Crystal  Symmetry  Functional  Result
MgCdCr4Se8  F-43m  LAK  unit cell volume 1302 Å³; number of formula units Z 4; volume per atom 23.25 Å³
NaY2AgS4  P2/m  r²SCAN  unit cell volume 175.8 Å³; number of formula units Z 1; volume per atom 21.98 Å³
rhombohedral Pt3Te2  R32  mBEEF  unit cell volume (hexagonal axes, 15 atoms) 307.1 Å³; volume per atom 20.48 Å³
MnNi2Be2  P4/mmm  r²SCAN  unit cell volume (20 atoms) 193.2 Å³
tetragonal Pd2CoCuIn8  I4/mmm  MS-B86bl  unit cell volume 502.7 Å³; number of formula units Z 2
W3S5Te  Cm  PBE+D3(BJ)  unit cell volume (18 atoms) 335.4 Å³
rhombohedral AgRh2CoAl4  R-3m  r²SCAN  unit cell volume (hexagonal axes) 323.1 Å³; number of formula units Z 3
trigonal MnCuSb2  P-3m1  r²SCAN  unit cell volume 80.88 Å³; number of formula units Z 1
Li7SbO6  R3  PET-OMAD-S (machine-learned potential)  unit cell volume (hexagonal axes) 388.6 Å³; number of formula units Z 3
monoclinic SnSi3  C2/m  PET-MAD-S 1.6 (machine-learned potential)  unit cell volume 373.2 Å³; number of formula units Z 4; volume per atom 23.32 Å³
Co9Se8  Fm-3m  SevenNet-l3i5 (machine-learned potential)  unit cell volume (68 atoms) 1104 Å³; volume per atom 16.23 Å³
monoclinic PbSn2O3  P21/m  PBE+D3(BJ)  unit cell volume (12 atoms) 221.2 Å³
orthorhombic Ag5Au  Pmmm  HSE  unit cell volume 105.9 Å³; number of formula units Z 1
orthorhombic CoRh  Pnma  MS-B86bl  unit cell volume 99.15 Å³; number of formula units Z 4
cubic HfAuCu4  F-43m  GGA-PBEsol  unit cell volume 320.8 Å³; number of atoms in the cell 24; volume per atom 13.37 Å³
beta-silicon carbide  -  GGA-PBEsol  unit cell volume (Z = 4) 82.58 Å³
trigonal Pb3FeNb2O9  P-3m1  r²SCAN  unit cell volume 196.1 Å³; number of formula units Z 1; volume per atom 13.07 Å³
tetragonal Cu8Ge  I4/mmm  SevenNet-0 (machine-learned potential)  unit cell volume (18 atoms) 221.3 Å³
rhombohedral YSI  R-3m  r2SCAN+rVV10  unit cell volume (hexagonal axes, 18 atoms) 563.0 Å³
CdZnSeS  P3m1  r²SCAN  unit cell volume 96.16 Å³; number of atoms in the cell 4; volume per atom 24.04 Å³
hexagonal CePdSb  P63/mmc  PET-OMat-S (machine-learned potential)  unit cell volume 148.0 Å³; number of atoms in the cell 6
tetragonal Ti4CoSb2  I4/mcm  r²SCAN  unit cell volume (28 atoms) 516.3 Å³
CrNi6P  P4/mmm  MACE-MPA-0 (machine-learned potential)  unit cell volume 87.79 Å³; number of atoms in the cell 8
AgHg2GaTe4  I-42m  WC  unit cell volume 522.9 Å³; number of atoms in the cell 16; volume per atom 32.68 Å³